Calculated properties

When Ag2CrO2 (P-3m1) is calculated with r2SCAN+U, the ΔE_hull is 21 meV atom⁻¹, the electronic DOS g(E_F) is 0.31 per eV per atom, the γ_band is 3.60 mJ/(mol K²) and the ρ is 7.61 g cm⁻³.
When Ca2Au2In3 (#12) is calculated with r2SCAN meta-GGA, the ΔE_hull is 75 meV atom⁻¹, the cohesive energy per atom is 3.22 eV/atom, the electronic DOS g(E_F) is 0.49 per eV per atom, the γ_band is 8.05 mJ/(mol K²), the ρ is 8.02 g cm⁻³ and the SOC-corrected formation energy is -0.630 eV/atom.
When La6Mg2CoIr (#87) is calculated with r2SCAN meta-GGA, the ΔE_hull is 96 meV atom⁻¹, the cohesive energy per atom is 4.08 eV/atom, the electronic DOS g(E_F) is 1.04 per eV per atom, the γ_band is 24.4 mJ/(mol K²), the ρ is 5.63 g cm⁻³ and the SOC-corrected formation energy is -0.192 eV/atom.
We ran r2SCAN meta-GGA on ordered Pd3Ga0.5Al0.5 (#65) and found that its ΔE_hull is 15 meV atom⁻¹, its cohesive energy per atom is 4.44 eV/atom, its electronic DOS g(E_F) is 0.42 per eV per atom, its γ_band is 3.92 mJ/(mol K²) and its ρ is 10.4 g cm⁻³.
When Ti2AuN MAX phase is calculated with r2SCAN meta-GGA, the ΔE_hull is 38 meV atom⁻¹, the cohesive energy per atom is 5.62 eV/atom, the electronic DOS g(E_F) is 0.37 per eV per atom, the γ_band is 3.44 mJ/(mol K²), the ρ is 9.55 g cm⁻³ and the SOC-corrected formation energy is -1.239 eV/atom.
When Nb3Mo2Fe (#65) is calculated with r2SCAN meta-GGA, the ΔE_hull is 60 meV atom⁻¹, the cohesive energy per atom is 5.91 eV/atom, the electronic DOS g(E_F) is 0.62 per eV per atom, the γ_band is 8.76 mJ/(mol K²) and the ρ is 9.04 g cm⁻³.
When Y4ZnC2Bi (P-6m2) is calculated with r2SCAN meta-GGA, the ΔE_hull is 91 meV atom⁻¹, the cohesive energy per atom is 4.96 eV/atom, the electronic DOS g(E_F) is 0.27 per eV per atom, the γ_band is 5.12 mJ/(mol K²), the ρ is 6.18 g cm⁻³ and the SOC-corrected formation energy is -0.523 eV/atom.
When La3RhSi2 (#62) is calculated with r2SCAN meta-GGA, the ΔE_hull is 0.0 meV atom⁻¹, the cohesive energy per atom is 5.28 eV/atom, the electronic DOS g(E_F) is 0.22 per eV per atom, the γ_band is 3.12 mJ/(mol K²) and the ρ is 6.09 g cm⁻³.
We ran r2SCAN meta-GGA on TaNi5 (#216) and found that its ΔE_hull is 20 meV atom⁻¹, its cohesive energy per atom is 5.41 eV/atom, its electronic DOS g(E_F) is 0.68 per eV per atom, its γ_band is 9.66 mJ/(mol K²), its ρ is 11.37 g cm⁻³ and its SOC-corrected formation energy is -0.208 eV/atom.
When Ca6Mg2N (Fm-3m) is calculated with r2SCAN meta-GGA, the ΔE_hull is 0.0 meV atom⁻¹, the cohesive energy per atom is 2.66 eV/atom, the electronic DOS g(E_F) is 0.62 per eV per atom, the γ_band is 13.05 mJ/(mol K²) and the ρ is 1.83 g cm⁻³.
When Gd4PdGa12 (#229) is calculated with r2SCAN meta-GGA, the ΔE_hull is 0.0 meV atom⁻¹, the cohesive energy per atom is 3.82 eV/atom, the electronic DOS g(E_F) is 0.19 per eV per atom, the γ_band is 7.8 mJ/(mol K²) and the ρ is 8.16 g cm⁻³.
When Mg3Ga (#139) is calculated with r2SCAN meta-GGA, the ΔE_hull is 62 meV atom⁻¹, the cohesive energy per atom is 2.05 eV/atom, the electronic DOS g(E_F) is 0.37 per eV per atom, the γ_band is 3.48 mJ/(mol K²) and the ρ is 2.92 g cm⁻³.